Mg₄B₆O₁₂Te (I4̄3m, no. 217)
functional: PBEsol, quasi-harmonic to first order, at constant pressure, with the electrons' part, if any
constant-pressure heat capacity at 300 K calculated with PBEsol: 334 J/(mol K)

β-Ga2O3 (C2/m)
functional: PBEsol, quasi-harmonic to first order, at constant pressure, with the electrons' part, if any
constant-pressure heat capacity at 300 K calculated with PBEsol: 94.0 J/(mol K)
measured: heat capacity = 92.05 J/(mol K) (β, 300.79 K, corrected for impurities)

rhombohedral GeTe
functional: PBEsol, quasi-harmonic to first order, at constant pressure, with the electrons' part, if any
constant-pressure heat capacity at 300 K calculated with PBEsol: 49.4 J/(mol K)
measured: heat capacity = 51.88 J/(mol K) (298 K)

antiperovskite La₃PbC
functional: PBEsol, quasi-harmonic to first order, at constant pressure, with the electrons' part, if any
constant-pressure heat capacity at 300 K calculated with PBEsol: 122.0 J/(mol K)

Mg₆ZnBe₅Si₆O₂₄ (P1, no. 1)
functional: PBEsol, quasi-harmonic to first order, at constant pressure, with the electrons' part, if any
constant-pressure heat capacity at 300 K calculated with PBEsol: 668 J/(mol K)

Y₄Cr₂NbSbO₁₄ (C2, no. 5)
functional: PBEsol, quasi-harmonic to first order, at constant pressure, with the electrons' part, if any
constant-pressure heat capacity at 300 K calculated with PBEsol: 431 J/(mol K)

ε-FeSi (P213)
functional: PBEsol, quasi-harmonic to first order, at constant pressure, with the electrons' part, if any
constant-pressure heat capacity at 300 K calculated with PBEsol: 43.0 J/(mol K)
measured: heat capacity = 11.6 cal/(mol K) (293 K)

takedaite (Ca₃(BO₃)₂)
functional: PBEsol, quasi-harmonic to first order, at constant pressure, with the electrons' part, if any
constant-pressure heat capacity at 300 K calculated with PBEsol: 194 J/(mol K)
measured: heat capacity = 187.8 J/(mol K) (298 K)

BaMn₂O(PO₄)₂ (C2, no. 5)
functional: PBEsol, quasi-harmonic to first order, at constant pressure, with the electrons' part, if any
constant-pressure heat capacity at 300 K calculated with PBEsol: 242 J/(mol K)

9R-Si
functional: PBEsol, quasi-harmonic to first order, at constant pressure, with the electrons' part, if any
constant-pressure heat capacity at 300 K calculated with PBEsol: 20.1 J/(mol K)
measured: Si (diamond, Fd-3m): heat capacity = 20 J/(mol K) (300 K)

FeCoSi₂ (P2₁, no. 4)
functional: PBEsol, quasi-harmonic to first order, at constant pressure, with the electrons' part, if any
constant-pressure heat capacity at 300 K calculated with PBEsol: 86.8 J/(mol K)

zircon-type ZrSiO₄
functional: PBEsol, quasi-harmonic to first order, at constant pressure, with the electrons' part, if any
constant-pressure heat capacity at 300 K calculated with PBEsol: 101.4 J/(mol K)
measured: heat capacity = 97.8 J/(mol K) (zircon, ceramic)